Calculated properties

AgAsO4 (C2/c, monoclinic) by DFT (r2SCAN) -> isochoric specific heat at 298 K 0.439 J/(g K)
Ta9NbO25 (I-4, tetragonal) by DFT (r2SCAN) -> rms displacement along one axis at 298 K (Ta) 0.062 Å, rms displacement along one axis at 298 K (Nb) 0.076 Å, rms displacement along one axis at 298 K (O) 0.092 Å
Tl3PbCl5 (P4_1, tetragonal) by r2SCAN+rVV10 shifted to the HSE06 gap -> refractive index at 589 nm (across c) 2.26, refractive index at 589 nm (along c) 2.28
RhPt4Al5 (P4/m), (101) surface, 8.5 Å film by hybrid DFT (HSE06) -> density of states within about 0.2 eV of the Fermi level 0.240 states/eV per atom
Hf6AuGa (Pm-3) by DFT (r2SCAN) -> reflectance (450 nm) 59 %, reflectance (550 nm) 67 %, reflectance (633 nm) 68 %, reflectance (650 nm) 68 %
Y2PtGe (P2_1/m, monoclinic) by DFT (r2SCAN) -> shear modulus 47.6 GPa, Young's modulus 122 GPa, Poisson ratio 0.29, density 8.09 g/cm³, hydrostatic bulk modulus 95.0 GPa, universal anisotropy index 0.63
Rb3SrMn2F9 (P-3m1, trigonal) by r2SCAN+U -> nearest neighbours (Mn–F) 2.10 Å, nearest neighbours (Sr–F) 2.35 Å, nearest neighbours (Rb–F) 3.02 Å
Y3MgNi14 (R3m, rhombohedral) by DFT (r2SCAN) -> formation energy -0.30 eV per atom
Sc3CuGe3 (C2/m, monoclinic) by DFT (r2SCAN) -> colour CIELAB (L*) 75, colour CIELAB (a*) 0.00, colour CIELAB (b*) 1, colour CIELAB (C*) 1
Ba2AsTe5 (Cm, monoclinic) by r2SCAN+rVV10 -> electrons per atom (filled shells, Ba 5p) 6.0, band centre from the Fermi level (filled shells, Ba 5p) -13.80 eV, electrons per atom (filled shells, As 4s) 1.9, band centre from the Fermi level (filled shells, As 4s) -11.18 eV, electrons per atom (filled shells, As 4p) 3.2, band centre from the Fermi level (filled shells, As 4p) -3.97 eV
Hg3Bi4Sb2 (P-1, triclinic) by r2SCAN+rVV10 -> states at Fermi level with spin-orbit coupling 0.36 per eV per atom
In2O3, Li migration by the interstitial mechanism, bixbyite, charge +1 by RPA+ on HSE06's orbitals (remark: this method missed its lab check) -> migration barrier (in all three dimensions) 0.46 eV
CaMgSiO glass (atomic ratio Ca:Mg:Si:O = 10:10:20:60), Fe-for-Mg substitution, mean over sites by hybrid DFT (HSE06) (remark: this method missed its lab check; a learned potential made the glass; HSE06 spreads holes too much in silica) -> vertical level above valence band (charge +1 to 0) 3.80 eV, vertical level below conduction band (charge +1 to 0) 1.93 eV, vertical level above valence band (charge 0 to +1) 0.92 eV, vertical level below conduction band (charge 0 to +1) 4.82 eV, vertical level above valence band (charge -1 to 0) 3.59 eV, vertical level below conduction band (charge -1 to 0) 2.15 eV
ReNbS4 (R3m, rhombohedral), on the lattice of ReVS4 by PBEsol+DMFT -> largest lasting moment of a d shell in the paramagnet 0.119 μB, largest instantaneous moment of a d shell 1.686 μB, mass enhancement of the quasiparticles 1.016
Hf3ZrO8 (P1, triclinic), antisite Zr on the Hf sublattice, site 1a at 0 0 0, in the growth that favours it most by r2SCAN with HSE06 band edges (remark: further charges may be stable) -> formation energy with Fermi level in mid gap 0.17 eV
CoPuBr6 (C2/m, monoclinic) by hybrid DFT (HSE06) -> computed band gap 2.01 eV